Computed values

Q: What does r2SCAN with HSE06 band edges give for Ti on Ta's site in Ta2Pd3Se8 [Pbam] (in the growth that favours it most)?
A: The formation energy with Fermi level in mid gap is 0.29 eV.